{"compound": "ZrIrAs", "space_group": "Imm2", "method": "r2SCAN", "partial DOS of Zr 4d states at EF per eV and Zr atom": 0.52, "partial DOS of Ir 5d states at EF per eV and Ir atom": 0.24, "partial DOS of As 4s states at EF per eV and As atom": 0.019, "partial DOS of As 4p states at EF per eV and As atom": 0.12}
{"compound": "PtAu2Zn8", "space_group": "C2/m", "method": "r2SCAN", "partial DOS of Pt 5d states at EF per eV and Pt atom": 0.17, "partial DOS of Au 5d states at EF per eV and Au atom": 0.064, "partial DOS of Zn 3d states at EF per eV and Zn atom": 0.006}
{"compound": "Sc3PdAg2", "space_group": "P4/mmm", "method": "r2SCAN", "partial DOS of Sc 3d states at EF per eV and Sc atom": 0.86, "partial DOS of Pd 4d states at EF per eV and Pd atom": 0.19, "partial DOS of Ag 4d states at EF per eV and Ag atom": 0.073}
{"compound": "alpha-LuAlB4", "method": "r2SCAN", "partial DOS of Lu 5d states at EF per eV and Lu atom": 0.28, "partial DOS of Lu 4f states at EF per eV and Lu atom": 0.004, "partial DOS of Al 3p states at EF per eV and Al atom": 0.044, "partial DOS of B 2p states at EF per eV and B atom": 0.083}
{"compound": "ScTi3Sn2N2", "space_group": "P3m1", "method": "r2SCAN", "partial DOS of Sc 3d states at EF per eV and Sc atom": 0.54, "partial DOS of Ti 3d states at EF per eV and Ti atom": 1.06, "partial DOS of Sn 5s states at EF per eV and Sn atom": 0.042, "partial DOS of Sn 5p states at EF per eV and Sn atom": 0.26, "partial DOS of N 2p states at EF per eV and N atom": 0.065}
{"compound": "Au4AlGe", "space_group": "C2/c", "method": "r2SCAN", "partial DOS of Au 5d states at EF per eV and Au atom": 0.091, "partial DOS of Al 3p states at EF per eV and Al atom": 0.31, "partial DOS of Ge 4s states at EF per eV and Ge atom": 0.081, "partial DOS of Ge 4p states at EF per eV and Ge atom": 0.48}
{"compound": "ZrAu2Zn2", "space_group": "Cmcm", "method": "r2SCAN", "partial DOS of Zr 4d states at EF per eV and Zr atom": 0.84, "partial DOS of Au 5d states at EF per eV and Au atom": 0.076, "partial DOS of Zn 3d states at EF per eV and Zn atom": 0.006}
{"compound": "YCoZn11", "space_group": "C2/m", "method": "r2SCAN", "partial DOS of Y 4d states at EF per eV and Y atom": 0.81, "partial DOS of Co 3d states at EF per eV and Co atom": 1.30, "partial DOS of Zn 3d states at EF per eV and Zn atom": 0.009}
{"compound": "Ba2Mg6In3", "space_group": "P-62m", "method": "r2SCAN", "partial DOS of Ba 5d states at EF per eV and Ba atom": 0.80, "partial DOS of In 5s states at EF per eV and In atom": 0.026, "partial DOS of In 5p states at EF per eV and In atom": 1.13}
{"compound": "La2MgPd3Si4", "space_group": "P-4m2", "method": "r2SCAN", "partial DOS of La 5d states at EF per eV and La atom": 0.48, "partial DOS of La 4f states at EF per eV and La atom": 0.082, "partial DOS of Pd 4d states at EF per eV and Pd atom": 0.18, "partial DOS of Si 3p states at EF per eV and Si atom": 0.35}
{"compound": "Er2Nb3Ge4", "space_group": "Pnma", "method": "r2SCAN", "partial DOS of Er 5d states at EF per eV and Er atom": 0.24, "partial DOS of Nb 4d states at EF per eV and Nb atom": 0.64, "partial DOS of Ge 4s states at EF per eV and Ge atom": 0.005, "partial DOS of Ge 4p states at EF per eV and Ge atom": 0.097}
{"compound": "CaCu2In", "space_group": "Pmma", "method": "r2SCAN", "partial DOS of Ca 3d states at EF per eV and Ca atom": 0.39, "partial DOS of Cu 3d states at EF per eV and Cu atom": 0.097, "partial DOS of In 5s states at EF per eV and In atom": 0.061, "partial DOS of In 5p states at EF per eV and In atom": 0.47}
{"compound": "Ba3In2Sn2", "space_group": "Immm", "method": "r2SCAN", "partial DOS of Ba 5d states at EF per eV and Ba atom": 0.46, "partial DOS of In 5s states at EF per eV and In atom": 0.043, "partial DOS of In 5p states at EF per eV and In atom": 0.27, "partial DOS of Sn 5s states at EF per eV and Sn atom": 0.005, "partial DOS of Sn 5p states at EF per eV and Sn atom": 0.18}
{"compound": "ZnTi3N2", "space_group": "P63/mmc", "method": "r2SCAN", "partial DOS of Zn 3d states at EF per eV and Zn atom": 0.017, "partial DOS of Ti 3d states at EF per eV and Ti atom": 0.67, "partial DOS of N 2p states at EF per eV and N atom": 0.038}
{"compound": "Fe2Pd6Sb", "space_group": "Fmmm", "method": "r2SCAN", "partial DOS of Fe 3d states at EF per eV and Fe atom": 0.53, "partial DOS of Pd 4d states at EF per eV and Pd atom": 0.19, "partial DOS of Sb 5s states at EF per eV and Sb atom": 0.064, "partial DOS of Sb 5p states at EF per eV and Sb atom": 0.31}
{"compound": "Pd2Pt3Cu3", "space_group": "C2/m", "method": "r2SCAN", "partial DOS of Pd 4d states at EF per eV and Pd atom": 1.07, "partial DOS of Pt 5d states at EF per eV and Pt atom": 1.05, "partial DOS of Cu 3d states at EF per eV and Cu atom": 0.23}
{"compound": "Ce2Ni7P4", "space_group": "Pmn21", "method": "r2SCAN", "partial DOS of Ce 5d states at EF per eV and Ce atom": 0.44, "partial DOS of Ce 4f states at EF per eV and Ce atom": 2.01, "partial DOS of Ni 3d states at EF per eV and Ni atom": 0.65, "partial DOS of P 3p states at EF per eV and P atom": 0.32}
{"compound": "ordered Ta0.75Nb0.25V2", "space_group": "P3m1", "method": "r2SCAN", "partial DOS of Ta 5d states at EF per eV and Ta atom": 0.45, "partial DOS of Nb 4d states at EF per eV and Nb atom": 0.37, "partial DOS of V 3d states at EF per eV and V atom": 0.77}
{"compound": "CrMn3Co4", "space_group": "I4/mmm", "method": "r2SCAN", "partial DOS of Cr 3d states at EF per eV and Cr atom": 1.00, "partial DOS of Mn 3d states at EF per eV and Mn atom": 0.21, "partial DOS of Co 3d states at EF per eV and Co atom": 0.38}
{"compound": "Sc4Mg5", "space_group": "I4/mmm", "method": "r2SCAN", "partial DOS of Sc 3d states at EF per eV and Sc atom": 0.97}
{"compound": "Pd8Ga2Sb", "space_group": "C2/m", "method": "r2SCAN", "partial DOS of Pd 4d states at EF per eV and Pd atom": 0.28, "partial DOS of Ga 4s states at EF per eV and Ga atom": 0.084, "partial DOS of Ga 4p states at EF per eV and Ga atom": 0.35, "partial DOS of Sb 5s states at EF per eV and Sb atom": 0.072, "partial DOS of Sb 5p states at EF per eV and Sb atom": 0.44}
{"compound": "Th2CoNi", "space_group": "P21/m", "method": "r2SCAN", "partial DOS of Th 6d states at EF per eV and Th atom": 0.55, "partial DOS of Th 5f states at EF per eV and Th atom": 0.17, "partial DOS of Co 3d states at EF per eV and Co atom": 0.35, "partial DOS of Ni 3d states at EF per eV and Ni atom": 0.23}
{"compound": "TiAgAl", "space_group": "Imma", "method": "r2SCAN", "partial DOS of Ti 3d states at EF per eV and Ti atom": 0.94, "partial DOS of Ag 4d states at EF per eV and Ag atom": 0.065, "partial DOS of Al 3p states at EF per eV and Al atom": 0.23}
{"compound": "Y4SnC2Bi", "space_group": "P-6m2", "method": "r2SCAN", "partial DOS of Y 4d states at EF per eV and Y atom": 0.54, "partial DOS of Sn 5s states at EF per eV and Sn atom": 0.023, "partial DOS of Sn 5p states at EF per eV and Sn atom": 0.38, "partial DOS of C 2p states at EF per eV and C atom": 0.019, "partial DOS of Bi 6s states at EF per eV and Bi atom": 0.011, "partial DOS of Bi 6p states at EF per eV and Bi atom": 0.34}